crystal  symmetry  system  theory  result
Zr4InO2S  P-6m2  -  DFT (PBEsol)  lowest optical phonon frequency at Γ (imaginary shown as negative) 67.02 cm^-1
Hf2ScN  P63/mmc  +2.4% uniaxial strain along [11-20], other dimensions held  DFT (PBEsol)  lowest optical phonon frequency at Γ (imaginary shown as negative) 36.20 cm^-1
tetragonal CsLiTe2Zn  I-4m2, #119  -  DFT (PBEsol)  lowest optical phonon frequency at Γ (imaginary shown as negative) 54.52 cm^-1; mean electronic dielectric constant ε∞ 6.302; orientationally averaged refractive index in the long-wavelength limit 2.510; birefringence (ne − no) -0.197
Cs2La2SSe3  P3m1  -  DFT (r2SCAN)  lowest optical phonon frequency at Γ (imaginary shown as negative) 31.50 cm^-1; mean electronic dielectric constant ε∞ 4.705; orientationally averaged refractive index in the long-wavelength limit 2.169; birefringence (ne − no) -0.182
In3Sn2  P-3m1  -  MACE-MPA-0 (machine-learned potential)  lowest optical phonon frequency at Γ (imaginary shown as negative) 42.47 cm^-1
triclinic ordered Al0.5Ga1.5Te3  P1, #1  -  DFT (PBEsol)  lowest optical phonon frequency at Γ (imaginary shown as negative) 35.83 cm^-1
tetragonal Ir2RhZn  I-4m2, #119  -  DFT (PBEsol)  lowest optical phonon frequency at Γ (imaginary shown as negative) 141.7 cm^-1; 300 K lattice-scattering resistivity in the basal plane 8.895 uOhm cm; ρc (phonon-limited, 300 K) 15.31 uOhm cm; electron-phonon coupling constant λ 0.222; electronic mean free path at room temperature 11.35 nm
tetragonal MnPt8  I4/mmm, #139  sheared by +2.25% between the [100] and [001] axes  MACE-MPA-0 (machine-learned potential)  lowest optical phonon frequency at Γ (imaginary shown as negative) 79.54 cm^-1
SrAuSeF  P4/nmm  -  DFT-LDA  lowest optical phonon frequency at Γ (imaginary shown as negative) -71.23 cm^-1
alpha-strontium metasilicate  C2/c, #15  biaxial ε∥ = -1.6%, (100) plane  rigid-ion Morse (force field)  lowest optical phonon frequency at Γ (imaginary shown as negative) 67.31 cm^-1
rhombohedral C3Si4Sn3  R3m, #160  +3% (0001) biaxial strain, out-of-plane dimension fixed  PET-OMat-S (machine-learned potential)  lowest optical phonon frequency at Γ (imaginary shown as negative) 28.99 cm^-1
orthorhombic Au7Cu  Fmmm, #69  -  PET-OMAD-S (machine-learned potential)  lowest optical phonon frequency at Γ (imaginary shown as negative) 43.90 cm^-1
monoclinic AsGa3InN3  Cm, #8  +3% (010) biaxial strain, out-of-plane dimension fixed  DFT (PBEsol)  lowest optical phonon frequency at Γ (imaginary shown as negative) 74.99 cm^-1
tetragonal Ag2BiGaS4  I-4, #82  -  MACE-MPA-0 (machine-learned potential)  lowest optical phonon frequency at Γ (imaginary shown as negative) 24.80 cm^-1
Ca2CdSe2F2  P-4m2  -  DFT (PBEsol)  lowest optical phonon frequency at Γ (imaginary shown as negative) 60.29 cm^-1; mean electronic dielectric constant ε∞ 5.274; orientationally averaged refractive index in the long-wavelength limit 2.296
tetragonal HfSi2V2Zr  I4mm, #107  -  DFT (PBEsol)  lowest optical phonon frequency at Γ (imaginary shown as negative) 132.2 cm^-1